cubic YbLuCd2 (space group #225)
functional: r²SCAN
density: 9.47 g/cm³
cohesive energy: 2.48 eV/atom
states at Fermi level: 0.88 per eV per atom

Cd3TeO6 (space group P21/c)
functional: r²SCAN
density: 7.42 g/cm³
energy above competing phases: 10 meV/atom
cohesive energy: 3.56 eV/atom

trigonal praseodymium oxyselenide (space group #164)
functional: r²SCAN
density: 6.49 g/cm³
energy above competing phases: -121 meV/atom
experiment: density 6.65 g/cm³ (hexagonal)

rhombohedral TiBe3 (space group #166)
functional: PBE
density: 3.04 g/cm³
energy above competing phases: -4 meV/atom
cohesive energy: 4.32 eV/atom
states at Fermi level: 0.42 per eV per atom
experiment: density 3.008 g/cm³ (X-ray density)